TlAuTi (No. 216), temperature: 600, bands: hse06, carriers: electrons, doping: 19 by derived from AMSET without the carriers' screening of phonons (r2SCAN's bands fitted to HSE06's, with spin-orbit coupling), and from the phonons' Boltzmann equation (r2SCAN) -> maximum n-type thermoelectric figure of merit at 600 K (κ_L scaled from 300 K) 0.93
Ag2Ga2SeS3 (C2) by derived from AMSET without the carriers' screening of phonons (r2SCAN's bands fitted to HSE06's, with spin-orbit coupling), and from the phonons' Boltzmann equation (r2SCAN+rVV10) -> maximum n-type thermoelectric figure of merit at 600 K (κ_L scaled from 300 K) 0.55